Computed values

- IrTa on amorphous ZrO2: DFT-r2SCAN (remark: a learned potential made the glass) work function of the parted electrode 4.23 eV, unrelaxed work of separation 3.56 J/m²
- largely disordered PbZn/a-Al2O3 interface: DFT-r2SCAN (remark: a learned potential made the glass) work function of the parted electrode 3.943 eV, unrelaxed work of separation 0.524 J/m²
- Au3Be on amorphous Al2O3: DFT-r2SCAN (remark: a learned potential made the glass) work function of the parted electrode 4.515 eV, unrelaxed work of separation 1.448 J/m²